First-principles data

Crystal & Space group & Theory & Result \\
\hline
rhombohedral Sr4As2HBr & No. 166 & PET-OMAD-S (machine-learned potential) & unit-cell volume (hexagonal axes, 24 atoms) 705.7 Å³ \\
trigonal Bi2Te2Se & No. 164 & r²SCAN+D4 & unit-cell volume (15 atoms) 498.2 Å³ \\
monoclinic Ti5Nb & No. 8 & DFT-r2SCAN & unit-cell volume 209.3 Å³; number of atoms in the cell 12; volume per atom 17.44 Å³ \\
orthorhombic In2O2ClBr & No. 25 & DFT (LDA) & unit-cell volume 118.1 Å³; number of formula units Z 1 \\
cubic Cs2BaNpO6 & No. 225 & DFT-r2SCAN & unit-cell volume (Z = 4) 792.8 Å³; volume per atom 19.82 Å³ \\
SnZrGe2O8 & P-42m & DFT-PBEsol & unit-cell volume 127.0 Å³; number of formula units Z 1 \\
Y2PtAg & Fm-3m & PET-OMAD-S (machine-learned potential) & unit-cell volume (16 atoms) 342.1 Å³; volume per atom 21.38 Å³ \\
rhombohedral Sc2B2O & No. 166 & DFT-r2SCAN & unit-cell volume (hexagonal axes) 156.2 Å³; number of formula units Z 3; volume per atom 10.41 Å³ \\
monoclinic Sm2HfN3 & No. 11 & DFT-r2SCAN & unit-cell volume 171.2 Å³; number of formula units Z 2; volume per atom 14.27 Å³ \\
tetragonal ZrAs2 & No. 129 & DFT-r2SCAN & unit-cell volume (6 atoms) 115.6 Å³ \\
orthorhombic PrNi2AlSi2 & No. 65 & DFT-PBEsol & unit-cell volume (12 atoms) 180.0 Å³ \\
BiAuSeCl2 & Cmcm & r²SCAN+D3 & unit-cell volume 511.2 Å³; number of atoms in the cell 20; volume per atom 25.56 Å³ \\